B3LYP gives In2SbGaAlAs5 (#8) a volume of the unit cell of 565.9 Å³ and a number of formula units Z of 2.